First-principles data

According to MACE-MPA-0 (machine-learned potential), TaPO5 (P4/nmm) has a cell volume V (Z = 2) of 171.5 Å³.
According to r2SCANh, cristobalite-type boron phosphate (No. 82) has a conventional cell volume (12 atoms) of 125.3 Å³ and a volume per atom of 10.44 Å³.
At the PBEsol level, YCo2P2 (P4/nmm) shows a cell volume of 133.9 Å³, a number of formula units Z of 2 and a volume per atom of 13.39 Å³.
According to r2SCAN, VCs2Se3 (No. 12) has a volume of the unit cell (24 atoms) of 913.4 Å³.
According to r2SCAN+rVV10, TiPb2O5 (No. 1) has a cell volume (Z = 10) of 1042 Å³.
At the r2SCAN level, Cu2SrGeP (No. 107) shows a conventional cell volume (10 atoms) of 174.4 Å³.
At the HSEsol level, RhMoTiTa (No. 99) shows a conventional cell volume of 61.17 Å³, a number of atoms in the cell of 4 and a volume per atom of 15.29 Å³.
At the r2SCAN level, Cu2WBa (No. 164) shows a volume of the conventional unit cell of 1910 Å³ and a number of formula units Z of 20.
According to vdW-DF, germanium (No. 206) has a unit cell volume of 390.0 Å³, a number of atoms in the cell of 16 and a volume per atom of 24.37 Å³.
According to r2SCAN, Ti5In2Al (I4/mmm) has a unit cell volume (16 atoms) of 288.0 Å³.
At the SevenNet-l3i5+D3(BJ) (machine-learned potential) level, CdZn2TeO6 (No. 146) shows a conventional cell volume (hexagonal axes, Z = 3) of 355.9 Å³.
At the r2SCAN level, Cu7Ag2O8 (No. 35) shows a volume of the unit cell of 387.9 Å³ and a number of atoms in the cell of 34.
According to r2SCAN, MgCuZn (Imma) has a unit-cell volume of 178.2 Å³, a number of formula units Z of 4 and a volume per atom of 14.85 Å³.
According to r2SCAN+U, CrCo3Li4O8 (No. 164) has a conventional cell volume (Z = 1) of 131.5 Å³.
At the rev-vdW-DF2 level, W2Nb2S7Se (No. 156) shows a unit cell volume of 226.9 Å³ and a number of formula units Z of 1.
At the r2SCAN+U level, MoCa2Cl6 (No. 74) shows a cell volume (36 atoms) of 943.6 Å³.
At the rev-vdW-DF2 level, GeAs2Te4 (No. 8) shows a unit-cell volume (14 atoms) of 391.9 Å³.
At the r2SCAN level, SnBaGe (No. 14) shows a cell volume (24 atoms) of 812.4 Å³.
At the r2SCAN level, ordered Sn0.5Ge1.5Pb3 (No. 119) shows a cell volume V (20 atoms) of 705.0 Å³.
According to PBEsol, copper thiophosphate (No. 26) has a conventional cell volume of 279.7 Å³, a number of formula units Z of 2 and a volume per atom of 17.48 Å³.
At the r2SCAN level, Mg3Au2In (Pmc21) shows a unit cell volume of 235.0 Å³ and a number of formula units Z of 2.
According to LDA, ordered Mg0.25Zn0.75S (No. 160) has a unit cell volume (hexagonal axes) of 469.4 Å³ and a number of atoms in the cell of 24.
At the r2SCAN level, GdCu4Al8 (I4/mmm) shows a cell volume V of 390.3 Å³ and a number of atoms in the cell of 26.
At the LDA level, SnZnCu2S2Se2 (No. 5) shows a conventional cell volume of 327.2 Å³, a number of atoms in the cell of 16 and a volume per atom of 20.45 Å³.
At the r2SCAN level, Zr26YP27 (No. 225) shows a unit cell volume (Z = 4) of 4031 Å³.
At the SevenNet-0 (machine-learned potential) level, Ga3V3N8 (P-6) shows a cell volume V of 189.5 Å³ and a number of atoms in the cell of 14.
At the r2SCAN level, Cu2Zr2As3 (No. 166) shows a unit cell volume (hexagonal axes, 21 atoms) of 379.3 Å³.
According to HISS, Bi3FeRh4La2 (No. 115) (remark: not the ground state; doubtful) has a volume of the conventional unit cell of 218.9 Å³ and a number of formula units Z of 1.
According to r2SCAN+U, Co4NaO5 (No. 6) has a volume of the conventional unit cell of 190.8 Å³ and a number of formula units Z of 2.
At the r2SCAN level, In4BP5 (No. 160) shows a cell volume (hexagonal axes, Z = 3) of 691.4 Å³.
At the r2SCAN level, K2Br3 (No. 167) shows a conventional cell volume (hexagonal axes, Z = 6) of 1073 Å³.
At the r2SCAN level, W4TaLu (No. 216) shows a volume of the unit cell (24 atoms) of 435.1 Å³.